Calculated properties

## trigonal barium gallium tin hydride BaGaSnH (P3m1)
r²SCAN results
calculated Kane energy of the transition across the least direct gap: 12.96 eV
calculated height of the onset of absorption above the band gap: 0.07 eV

## orthorhombic magnesium molybdenum nitride Mg₃MoN₄ (Pmn2₁)
r²SCAN results
calculated Kane energy of the transition across the least direct gap: 1.02 eV

## cubic K₄NbSe₄F (P4̄3m)
r²SCAN results
calculated Kane energy of the transition across the least direct gap: 1.02 eV

## orthorhombic silicon diiodide (Pnma)
r²SCAN results
calculated Kane energy of the transition across the least direct gap: 0.51 eV

## AlSi3As (Cc)
r2SCAN+rVV10 results
calculated Kane energy of the transition across the least direct gap: 0.32 eV
calculated height of the onset of absorption above the band gap: 0.73 eV

## monoclinic tin tungstate (P2/c)
r²SCAN results
calculated Kane energy of the transition across the least direct gap: 0.69 eV

## rhombohedral boron sulfide (R3̄c)
r²SCAN results
calculated Kane energy of the transition across the least direct gap: 0.64 eV

## monoclinic barium copper mercury oxide Ba₂Cu₂HgO₄ (C2/m)
r²SCAN results
calculated Kane energy of the transition across the least direct gap: 0.44 eV